DFT results

We ran SevenNet-0 (machine-learned potential) on MnGaSi (I4/mmm) and found that its conventional cell volume (Z = 4) is 163.3 Å³ and its volume per atom is 13.61 Å³.
When In3Cu5O4 (Pm) is calculated with PBEsol, the unit cell volume (12 atoms) is 182.7 Å³.